We ran r2SCAN+D3(BJ)-ATM on Sc₂SbS (space group No. 59) and found that its conventional cell volume is 172.8 Å³, its number of formula units Z is 2 and its volume per atom is 21.60 Å³.
We ran optB86b-vdW on Ta₄W₃Al (space group No. 47) and found that its unit-cell volume (Z = 1) is 134.2 Å³.
When NiPtIn₂Sn₂ (space group No. 115) is calculated with r²SCAN, the volume of the unit cell is 125.2 Å³ and the number of atoms in the cell is 6.
We ran revTPSS on K₄ZnP₂ (space group No. 166) and found that its conventional cell volume (hexagonal axes) is 716.8 Å³ and its number of atoms in the cell is 21.
We ran r²SCAN on Ag₂₀Bi₂RhThF₃₂ (space group No. 121) and found that its unit-cell volume (Z = 2) is 1658 Å³.
When CaAgP (space group No. 189) is calculated with GGA-PBEsol, the volume of the conventional unit cell (9 atoms) is 172.4 Å³.
When Ir₁₁Ni (space group No. 187) is calculated with GFN1-xTB (tight binding), the cell volume is 182.0 Å³, the number of atoms in the cell is 12 and the volume per atom is 15.17 Å³.
We ran PBE+U on PbFe2O3 (space group P21/m) and found that its volume of the unit cell (Z = 2) is 207.6 Å³.
We ran OFR2 on PdCu₂Al₃ (space group No. 123) and found that its cell volume (Z = 1) is 79.43 Å³ and its volume per atom is 13.24 Å³.
We ran GGA-PBEsol on VCo2PtSi2 (space group P21/m) and found that its conventional cell volume is 143.6 Å³, its number of atoms in the cell is 12 and its volume per atom is 11.96 Å³.
We ran r2SCAN+rVV10 on Rb₂GdYSe₄ (space group No. 164) and found that its conventional cell volume (8 atoms) is 243.4 Å³.
We ran LDA on InAl₃P₄ (space group No. 38) and found that its conventional cell volume is 338.0 Å³, its number of formula units Z is 2 and its volume per atom is 21.12 Å³.
When Zr₄Ti₃TaMn₁₂Ni₄ (space group No. 146) is calculated with r²SCAN, the unit cell volume (hexagonal axes, Z = 3) is 1074 Å³.
When SiC (silicon carbide) (space group No. 194) is calculated with GGA-PBEsol, the cell volume V (4 atoms) is 33.35 Å³ and the volume per atom is 8.336 Å³.
When Ca₃WInAs₅ (space group No. 8) is calculated with r²SCAN, the cell volume is 3984 Å³, the number of formula units Z is 16 and the volume per atom is 24.90 Å³.
We ran LDA on Ti₃Rh (space group No. 223) and found that its cell volume (Z = 2) is 118.1 Å³ and its volume per atom is 14.76 Å³.
When KGaPbS₄ (space group No. 82) is calculated with GGA-PBEsol, the unit cell volume is 406.9 Å³ and the number of atoms in the cell is 14.
We ran r²SCAN on Y2NF3 (space group P-4m2) and found that its volume of the conventional unit cell is 82.08 Å³, its number of atoms in the cell is 6 and its volume per atom is 13.68 Å³.
We ran r²SCAN on ScCo₆Si₆ (space group No. 191) and found that its conventional cell volume (13 atoms) is 151.8 Å³.
We ran PBE+D3(BJ) on In₂GaAlSb₄ (space group No. 156) and found that its unit cell volume is 257.5 Å³ and its number of formula units Z is 1.
When GaP (gallium phosphide) (space group No. 194) is calculated with GFN1-xTB (tight binding) (remark: doubtful: it relaxed to a cell whose proportions differ from the given one's by over 8%), the volume of the unit cell (Z = 2) is 123.0 Å³.
We ran r2SCAN+rVV10 on SrGa₂H₂ (space group No. 164) and found that its volume of the conventional unit cell is 77.00 Å³, its number of atoms in the cell is 5 and its volume per atom is 15.40 Å³.
We ran r²SCAN on Sc₅AsSe₄ (space group No. 71) and found that its conventional cell volume is 408.0 Å³ and its number of formula units Z is 2.
We ran r²SCAN on TlAgTe₂ (space group No. 119) and found that its conventional cell volume is 239.6 Å³ and its number of formula units Z is 2.